According to r2SCAN, SnHg2Cd3Se6 [C2] has a formation energy per atom of -0.4 eV per atom.
At the r2SCAN+rVV10 level, Y2SbAs [R-3m] shows a formation energy per atom of -1.6 eV per atom.
According to PBEsol, SrCaSb [I4/mmm] (external pressure of 6 GPa) has a softest optical mode frequency at q = 0 (negative if unstable) of 67.09 cm⁻¹.
According to r2SCAN, Ca3Zn8Al3 [Immm] has a formation energy per atom of -0.3 eV per atom.